Calculated properties

Crystal & Symmetry & Method & Result \\
\hline
chalcopyrite BeSiAs2 & I-42d, #122 & MACE-MPA-0 (machine-learned potential) & conventional cell volume (Z = 4) 310.1 Å³ \\
V7Ga & Im-3m, #229 & r2SCAN & unit-cell volume 218.4 Å³; number of formula units Z 2 \\
BeZn6S7 & R3m, #160 & r2SCAN & volume of the unit cell (hexagonal axes, Z = 3) 790.8 Å³ \\
Ag2ZnSiSSe3 & Cm, #8 & MACE-MPA-0 (machine-learned potential) & conventional cell volume (16 atoms) 386.9 Å³ \\